{"formula": "Hf2SbAs", "sg": "#187", "xc": "r²SCAN", "total spin moment [μB/formula unit]": 0.00}
{"formula": "BiSc2Se5", "sg": "#2", "xc": "r2SCAN+rVV10", "total spin moment [μB/formula unit]": 0.00}
{"formula": "PNF2", "sg": "Cmc21", "xc": "rev-vdW-DF2", "total spin moment [μB/formula unit]": 0.00}
{"formula": "EuCuBi", "sg": "#194", "xc": "r2SCAN+rVV10", "total spin moment [μB/formula unit]": 7.01}
{"formula": "RuFe2Ni3", "sg": "P4/mmm", "xc": "GGA-PBE", "remark": "another spin order may be lower", "total spin moment [μB/formula unit]": 7.36}
{"formula": "TaSiN3", "sg": "P21/c", "xc": "r²SCAN", "total spin moment [μB/formula unit]": 0.00}
{"formula": "Lu2IrO5", "sg": "#12", "xc": "r²SCAN", "total spin moment [μB/formula unit]": 0.00}
{"formula": "Hg3ZrTe2Br6", "sg": "P21/c", "xc": "r2SCAN+rVV10", "total spin moment [μB/formula unit]": 0.00}